Formula & Space group & Functional & Result \\
\hline
rhombohedral KO3I & R3m & MACE-MPA-0 (machine-learned potential) & unit cell volume (hexagonal axes) 288.6 Å³; number of formula units Z 3; volume per atom 19.24 Å³ \\
In₃B₅N₈ & C2 & PBE & unit-cell volume (32 atoms) 359.2 Å³ \\
HfFe2Ni3 & Imm2 & HSE06 & cell volume 159.1 Å³; number of atoms in the cell 12; volume per atom 13.26 Å³ \\
MgCd₇SSe₇ & P3m1 & PBEsol & unit-cell volume 439.1 Å³; number of formula units Z 1 \\
MnPd₂Sn & Fm-3m & r2SCAN+rVV10 & unit-cell volume 257.4 Å³; number of atoms in the cell 16 \\
hexagonal W₂N₃ & - & r2SCAN+D3(BJ) & conventional cell volume (Z = 2) 111.9 Å³ \\
BaIn₂PbO₆ & R-3 & HSE06 & cell volume V (hexagonal axes) 521.3 Å³; number of formula units Z 3 \\
LuNiP & F-43m & PBEsol & volume of the conventional unit cell (12 atoms) 194.2 Å³ \\
BeZnSi2Sb4 & I-4 & LC-ωPBE & unit cell volume (16 atoms) 395.6 Å³ \\
Zn₃N₂ & R-3m & r2SCAN & conventional cell volume (hexagonal axes) 194.2 Å³; number of formula units Z 3; volume per atom 12.95 Å³ \\
ordered Hg₀.₂₅Cd₀.₇₅S & P3m1 & PBE & conventional cell volume 210.7 Å³; number of atoms in the cell 8 \\
PdGa5 & I4/mcm & r2SCAN & cell volume 410.4 Å³; number of atoms in the cell 24; volume per atom 17.10 Å³ \\
Cs₂MgBr₄ & I4/mmm & PBEsol & unit cell volume (Z = 2) 500.4 Å³; volume per atom 35.74 Å³ \\
LiMgF₃ & C2/m & r2SCAN0 & unit cell volume (20 atoms) 206.4 Å³ \\
HfGeSi₄N₈ & F-43m & PBEsol & unit-cell volume 525.3 Å³; number of atoms in the cell 56; volume per atom 9.380 Å³ \\
Na₃Si₅B₃₆O₁₂(BO₃) & Cm & r2SCAN+rVV10 & unit cell volume 1092 Å³; number of atoms in the cell 120 \\